At the r2SCAN+rVV10 level, Cs2YPaS4 [P2/m] shows an energy above hull (E$_{hull}$) of 30 meV/atom, a cohesive energy of 5.07 eV per atom, a Fermi-level density of states of 0.52 per eV per atom, a bare Sommerfeld coefficient of 9.92 mJ/(mol K²), a density of 5.12 g cm⁻³ and a DFT+SOC formation energy of -1.932 eV per atom.
At the r2SCAN+rVV10 level, amorphous As$_{11}$Te$_{28}$Se$_{61}$ (remark: a learned potential made the glass) shows a vibrational entropy at 300 K of 5.52 k_B per atom and a phonon zero-point energy of 22.0 meV/atom.
At the PBEsol+DMFT level, 1T-Nb$_{2}$CS$_{2}$ [P$\bar{3}$m1, No. 164] shows an electronic heat capacity coefficient of 3.450 mJ/(mol K²).
According to PBEsol+DMFT, cubic Co$_{3}$Rh [Pm$\bar{3}$m, No. 221] has an electronic heat capacity coefficient of 56.60 mJ/(mol K²).
According to r2SCAN meta-GGA, HfCo3B2 [P6/mmm] has an energy above hull (E$_{hull}$) of 47 meV/atom, a cohesive energy of 5.98 eV per atom, a Fermi-level density of states of 0.33 per eV per atom, a bare Sommerfeld coefficient of 4.62 mJ/(mol K²), a density of 10.4 g cm⁻³ and a DFT+SOC formation energy of -0.488 eV per atom.
At the r2SCAN, quasi-harmonic to first order, at constant pressure, with the electrons' part, if any level, HfZrNbAl [Amm2] shows a heat capacity at constant pressure at 300 K (r2SCAN) of 97.2 J/(mol K).
According to PBEsol+DMFT, hexagonal Ti$_{4}$CuGaN$_{2}$ [P$\bar{6}$m2, No. 187] has an electronic heat capacity coefficient of 13.896 mJ/(mol K²).
According to r2SCAN+rVV10, monoclinic Cu$_{2}$Te$_{2}$Se$_{5}$ [C2/m, No. 12] has an energy above hull (E$_{hull}$) of 99 meV/atom, a cohesive energy of 2.98 eV per atom, a Fermi-level density of states of 0.19 per eV per atom, a bare Sommerfeld coefficient of 3.96 mJ/(mol K²), a density of 5.68 g cm⁻³ and a DFT+SOC formation energy of -0.003 eV per atom.
At the r2SCAN meta-GGA level, SnSi4 [Imma] shows a lowest zone-centre optic mode frequency (negative when imaginary) of 45.97 1/cm, a linear CTE α$_{avg}$ (300 K) of 2.117 10⁻⁶/K, a heat-capacity-weighted average of the mode Grüneisen parameters at 300 K of 0.338, a constant-pressure heat capacity at 300 K of 104.85 J/(mol K) and an entropy (298.15 K) of 123.20 J/(mol K).
At the r2SCAN meta-GGA level, Ca3Pt2Zn [Pnma] shows an energy above hull (E$_{hull}$) of 32 meV/atom, a cohesive energy of 3.99 eV per atom, a Fermi-level density of states of 0.38 per eV per atom, a bare Sommerfeld coefficient of 5.34 mJ/(mol K²), a density of 6.68 g cm⁻³ and a DFT+SOC formation energy of -0.776 eV per atom.
According to PBEsol+DMFT, Zr2TiPt [P4/mmm] (on the lattice of Zr2TiNi) has an electronic heat capacity coefficient of 9.936 mJ/(mol K²).
At the r2SCAN meta-GGA level, cubic Pt$_{6}$CuSn [Fm$\bar{3}$m, No. 225] shows an energy above hull (E$_{hull}$) of 30 meV/atom, a cohesive energy of 5.39 eV per atom, a Fermi-level density of states of 0.84 per eV per atom, a bare Sommerfeld coefficient of 15.84 mJ/(mol K²), a density of 18.22 g cm⁻³ and a DFT+SOC formation energy of -0.206 eV per atom.
According to PBEsol+DMFT, MoSeTe [P-3m1] has an electronic heat capacity coefficient of 3.336 mJ/(mol K²).
According to r2SCAN meta-GGA, monoclinic TiGeSi [C2/c, No. 15] has an energy above hull (E$_{hull}$) of 96 meV/atom, a cohesive energy of 4.85 eV per atom, a Fermi-level density of states of 0.36 per eV per atom, a bare Sommerfeld coefficient of 2.55 mJ/(mol K²) and a density of 5.52 g cm⁻³.
According to r2SCAN meta-GGA, orthorhombic MgIn$_{5}$Sn$_{2}$ [Pbam, No. 55] has a cohesive energy of 2.50 eV per atom, a Fermi-level density of states of 0.46 per eV per atom, a bare Sommerfeld coefficient of 8.64 mJ/(mol K²), a density of 6.77 g cm⁻³ and a DFT+SOC formation energy of 0.027 eV per atom.
According to r2SCAN meta-GGA, hexagonal LaRu$_{3}$Si$_{2}$ [P6/mmm, No. 191] has an energy above hull (E$_{hull}$) of 94 meV/atom, a cohesive energy of 6.05 eV per atom, a Fermi-level density of states of 0.26 per eV per atom, a bare Sommerfeld coefficient of 3.60 mJ/(mol K²) and a density of 8.27 g cm⁻³.
According to r2SCAN meta-GGA, monoclinic W$_{8}$Mo$_{2}$Fe [C2/m, No. 12] has an energy above hull (E$_{hull}$) of 73 meV/atom, a cohesive energy of 7.17 eV per atom, a Fermi-level density of states of 0.41 per eV per atom, a bare Sommerfeld coefficient of 10.7 mJ/(mol K²), a density of 16.69 g cm⁻³ and a DFT+SOC formation energy of 0.077 eV per atom.
According to r2SCAN meta-GGA, triclinic Cs(Cl$_{2}$)(NO$_{3}$)$_{2}$ [P$\bar{1}$, No. 2] has an energy above hull (E$_{hull}$) of 51 meV/atom, a cohesive energy of 3.23 eV per atom, a Fermi-level density of states of 0.50 per eV per atom, a bare Sommerfeld coefficient of 12.9 mJ/(mol K²) and a density of 2.56 g cm⁻³.
According to r2SCAN+rVV10, monoclinic Tl$_{2}$CeU$_{2}$S$_{6}$ [C2/m, No. 12] has an energy above hull (E$_{hull}$) of 80 meV/atom, a cohesive energy of 5.15 eV per atom, a Fermi-level density of states of 0.29 per eV per atom, a bare Sommerfeld coefficient of 7.4 mJ/(mol K²), a density of 6.25 g cm⁻³ and a DFT+SOC formation energy of -1.520 eV per atom.
At the r2SCAN meta-GGA level, ZrRuPdAl [F-43m] shows an energy above hull (E$_{hull}$) of 72 meV/atom, a cohesive energy of 5.67 eV per atom, a Fermi-level density of states of 0.66 per eV per atom, a bare Sommerfeld coefficient of 6.24 mJ/(mol K²) and a density of 8.50 g cm⁻³.
According to r2SCAN meta-GGA, YGaTeO6 [P-31c] has a 50 K vibrational entropy of 8.1 J/(mol K), a 100 K vibrational entropy of 35.1 J/(mol K), a 200 K vibrational entropy of 99.0 J/(mol K), a 298 K vibrational entropy of 157.5 J/(mol K), a 600 K vibrational entropy of 288.9 J/(mol K) and a 1000 K vibrational entropy of 396.9 J/(mol K).
According to r2SCAN meta-GGA, MgCo2 [P63/mmc] has an energy above hull (E$_{hull}$) of 18 meV/atom, a cohesive energy of 3.70 eV per atom, a Fermi-level density of states of 0.61 per eV per atom, a bare Sommerfeld coefficient of 4.29 mJ/(mol K²) and a density of 5.96 g cm⁻³.
At the r2SCAN+U, harmonic level, Li4CrV3O8 [R-3m] shows a first phononic bandgap edge ratio f$_{upper}$/f$_{lower}$ from r2SCAN+U (1 when there is no gap) of 1, a zero-point vibrational energy (ZPVE) calculated with r2SCAN+U of 70.8 meV/atom and a S$_{vib}$ (298 K, r2SCAN+U) of 243 J/(mol K).
At the r2SCAN meta-GGA level, monoclinic GdPaRh$_{2}$ [P2$_{1}$/m, No. 11] shows an energy above hull (E$_{hull}$) of 0.0 meV/atom, a cohesive energy of 6.20 eV per atom, a Fermi-level density of states of 0.63 per eV per atom, a bare Sommerfeld coefficient of 5.96 mJ/(mol K²), a density of 11.42 g cm⁻³ and a DFT+SOC formation energy of -0.905 eV per atom.